Calculations on Al1 Cd1 Sb1 Te1 in Pmn2_1 with Slack's formula on r2SCAN+rVV10's elastic constants yield a lattice thermal conductivity at 300 K by Slack's formula of 2.3 W/(m K).
With Slack's formula on r2SCAN's elastic constants, we obtain for Ba1 Li2 Mg1 O8 P2 in P-3 a lattice thermal conductivity at 300 K by Slack's formula of 10.18 W/(m K).
With Slack's formula on r2SCAN+rVV10's elastic constants, we obtain for In6 Se7 in P2_1/m a lattice thermal conductivity at 300 K by Slack's formula of 1.1 W/(m K).
Calculations on Al3 As4 In1 Se1 Zn1 in R3m with Slack's formula on r2SCAN's elastic constants yield a lattice thermal conductivity at 300 K by Slack's formula of 6.1 W/(m K).